With DD-RSH-CAM, we obtain for pyrochlore lutetium titanate (-0.5% uniaxial strain along [001]) a computed minimum direct band gap of 5.492 eV.
With r2SCAN+rVV10, we obtain for trigonal RbLiTiI6 [P312, #149] an electric field gradient Vzz at Rb of -1.95 ×10²¹ V/m², a quadrupole asymmetry parameter for rubidium of 0.00, a magnitude of the Rb quadrupole coupling constant of 6.29 MHz, a highest ν_NQR(Rb) of 3.15 MHz, an electric field gradient Vzz at Li of 0.00 ×10²¹ V/m² and an electric field gradient Vzz at Ti of -0.21 ×10²¹ V/m².